Computed values

| crystal | symmetry | theory | result |
|---|---|---|---|
| Ba2O6SnZr | Fm-3m, cubic | rigid-ion Morse (force field) | volume of the unit cell 575.8 Å³; number of formula units Z 4 |
| Si4Ti3 | I4/mmm, tetragonal | PET-OMat-S (machine-learned potential) | cell volume V 207.5 Å³; number of atoms in the cell 14; volume per atom 14.82 Å³ |
| As4Cd3InRb2 | Cm, monoclinic | r²SCAN+rVV10 | volume of the conventional unit cell 571.2 Å³; number of atoms in the cell 20 |
| Au2HgSe4Si | I-42m, tetragonal | r²SCAN+D3(BJ) | volume of the conventional unit cell (16 atoms) 404.4 Å³ |